Calculated properties

Formula, Space group, Theory, Result
CsC, "P-62m, no. 189", PBEsol, unit cell volume 363.7 Å³; number of formula units Z 6; volume per atom 30.30 Å³
AlW7, P4/mmm, GFN1-xTB (tight binding), unit cell volume (8 atoms) 132.6 Å³
C40 TaSi2, P6422, r²SCAN, unit cell volume 129.7 Å³; number of formula units Z 3
AlB2-type TaB2, P6/mmm, PBEsol, unit cell volume (Z = 1) 27.12 Å³